{"compound": "tetragonal Mg4Zn3Sn", "space_group": "P4/mmm, tetragonal", "method": "r2SCAN meta-GGA", "mean Bader charge on magnesium atoms [e]": 1.51, "mean Bader charge on zinc atoms [e]": -1.44, "mean Bader charge on tin atoms [e]": -1.72}
{"compound": "tetragonal NaAgGaF6", "space_group": "P42nm, tetragonal", "method": "r2SCAN meta-GGA", "mean Bader charge on sodium atoms [e]": 0.91, "mean Bader charge on silver atoms [e]": 1.32, "mean Bader charge on gallium atoms [e]": 2.20, "mean Bader charge on fluorine atoms [e]": -0.74}
{"compound": "CeS2Cl2", "space_group": "C2/m", "method": "r2SCAN+rVV10", "mean Bader charge on cerium atoms [e]": 2.04, "mean Bader charge on sulfur atoms [e]": -0.38, "mean Bader charge on chlorine atoms [e]": -0.63}
{"compound": "tetragonal IrPdAl2", "space_group": "P4/mmm, tetragonal", "method": "r2SCAN meta-GGA", "mean Bader charge on iridium atoms [e]": -2.69, "mean Bader charge on palladium atoms [e]": -1.56, "mean Bader charge on aluminum atoms [e]": 2.13}
{"compound": "hexagonal Ti4CuInN2", "space_group": "P-6m2, hexagonal", "method": "r2SCAN meta-GGA", "mean Bader charge on titanium atoms [e]": 1.45, "mean Bader charge on copper atoms [e]": -1.09, "mean Bader charge on indium atoms [e]": -0.85, "mean Bader charge on nitrogen atoms [e]": -1.92}
{"compound": "hexagonal Sc4GaN2S", "space_group": "P-6m2, hexagonal", "method": "r2SCAN meta-GGA", "mean Bader charge on scandium atoms [e]": 1.68, "mean Bader charge on gallium atoms [e]": -1.31, "mean Bader charge on nitrogen atoms [e]": -1.99, "mean Bader charge on sulfur atoms [e]": -1.41}
{"compound": "monoclinic Mo2Mn4Ga3C3", "space_group": "C2/c, monoclinic", "method": "r2SCAN meta-GGA", "mean Bader charge on molybdenum atoms [e]": 0.98, "mean Bader charge on manganese atoms [e]": 0.85, "mean Bader charge on gallium atoms [e]": -0.33, "mean Bader charge on carbon atoms [e]": -1.45}
{"compound": "tetragonal CaRhCuGe2", "space_group": "I-4m2, tetragonal", "method": "r2SCAN meta-GGA", "mean Bader charge on calcium atoms [e]": 1.42, "mean Bader charge on rhodium atoms [e]": -0.72, "mean Bader charge on copper atoms [e]": -0.07, "mean Bader charge on germanium atoms [e]": -0.32}
{"compound": "MgAgAu2", "space_group": "Pmmn", "method": "r2SCAN meta-GGA", "mean Bader charge on magnesium atoms [e]": 1.64, "mean Bader charge on silver atoms [e]": -0.10, "mean Bader charge on gold atoms [e]": -0.77}
{"compound": "monoclinic La4PNTe2", "space_group": "P2/m, monoclinic", "method": "r2SCAN+rVV10", "mean Bader charge on lanthanum atoms [e]": 1.57, "mean Bader charge on phosphorus atoms [e]": -1.86, "mean Bader charge on nitrogen atoms [e]": -1.87, "mean Bader charge on tellurium atoms [e]": -1.28}
{"compound": "trigonal Sr3NiRu2O9", "space_group": "P-3m1, trigonal", "method": "r2SCAN+U", "mean Bader charge on strontium atoms [e]": 1.65, "mean Bader charge on nickel atoms [e]": 1.42, "mean Bader charge on ruthenium atoms [e]": 2.11, "mean Bader charge on oxygen atoms [e]": -1.18}
{"compound": "NaFeF3", "space_group": "Pnma", "method": "r2SCAN+U", "mean Bader charge on sodium atoms [e]": 0.91, "mean Bader charge on iron atoms [e]": 1.59, "mean Bader charge on fluorine atoms [e]": -0.83}
{"compound": "cubic MoFeGe", "space_group": "F-43m, cubic", "method": "r2SCAN meta-GGA", "mean Bader charge on molybdenum atoms [e]": 0.73, "mean Bader charge on iron atoms [e]": -0.45, "mean Bader charge on germanium atoms [e]": -0.29}
{"compound": "wadeite-type K2TiSi3O9", "method": "r2SCAN meta-GGA", "mean Bader charge on potassium atoms [e]": 0.88, "mean Bader charge on titanium atoms [e]": 2.47, "mean Bader charge on silicon atoms [e]": 3.32, "mean Bader charge on oxygen atoms [e]": -1.58}
{"compound": "Ba2GaSnS5", "space_group": "Cmc21", "method": "r2SCAN+rVV10", "mean Bader charge on barium atoms [e]": 1.48, "mean Bader charge on gallium atoms [e]": 1.26, "mean Bader charge on tin atoms [e]": 1.34, "mean Bader charge on sulfur atoms [e]": -1.11}
{"compound": "orthorhombic AgSbF7", "space_group": "Pnma, orthorhombic", "method": "r2SCAN meta-GGA", "mean Bader charge on silver atoms [e]": 1.37, "mean Bader charge on antimony atoms [e]": 3.40, "mean Bader charge on fluorine atoms [e]": -0.68}